We ran optB88-vdW on MgPd$_{2}$Pt [P4/mmm, no. 123] and found that its unit-cell volume is 62.90 Å³, its number of atoms in the cell is 4 and its volume per atom is 15.72 Å³. When C$_{2}$HgN$_{2}$Se$_{2}$ [P2$_{1}$/c, no. 14] is calculated with BEEF-vdW, the unit-cell volume is 356.0 Å³ and the number of atoms in the cell is 14. We ran r2SCAN on Pt4Al3GaGe4 [P-43m] and found that its unit-cell volume (12 atoms) is 209.5 Å³ and its volume per atom is 17.46 Å³. When BaNb$_{2}$O$_{6}$Sr [P4/mmm, no. 123] is calculated with r2SCAN, the unit-cell volume is 134.7 Å³, the number of formula units Z is 1 and the volume per atom is 13.47 Å³. We ran HISS on Cd$_{5}$S$_{5}$SnTe [P3m1, no. 156] and found that its unit-cell volume (Z = 1) is 266.8 Å³. We ran LDA on hexagonal WC [P-6m2] and found that its unit-cell volume is 20.21 Å³ and its number of atoms in the cell is 2. When Cu$_{9}$Ge$_{4}$Sr [I4/mcm, no. 140] is calculated with r2SCAN, the unit-cell volume is 801.9 Å³, the number of atoms in the cell is 56 and the volume per atom is 14.32 Å³. When AsGa$_{3}$P$_{2}$ [P3m1, no. 156] is calculated with PBE, the unit-cell volume (6 atoms) is 132.9 Å³.